Simulation summary

When Zn3Ga [P63/mmc] is calculated with DFT (r2SCAN), the volumetric mass density is 7.09 g/cm^3, the energy above the convex hull of competing phases is 71 meV atom⁻¹, the cohesion energy is 1.74 eV per atom and the DOS at EF is 0.26 per eV per atom.
We ran DFT (r2SCAN) on Pt₃Ag [P4/mmm] and found that its 5d-projected local density of states at the Fermi level per eV per platinum atom is 1.18 and its 4d-projected local density of states at the Fermi level per eV per silver atom is 0.12.
When Na₂Ag₃Cd [R3̄m] is calculated with DFT (r2SCAN), the cell volume per atom is 21.5 Å^3/atom.
When Ta₄Pt₅Sn₅ [I4̄] is calculated with r²SCAN+SOC, the r2SCAN band gap with spin-orbit coupling is 1.11 eV.